Computed values

compound	space group	theory	conduction-band density-of-states effective mass [m0]	NC (300 K) [cm^-3]	energy offset of the second conduction band from the first [eV]	hole effective mass mp* [m0]	hole density-of-states effective mass [m0]	300 K effective density of valence-band states NV [cm^-3]
K4PdP2S8	P-1	r2SCAN+rVV10	3.9	1.9e+20	1.19	3.9	5.7	3.4e+20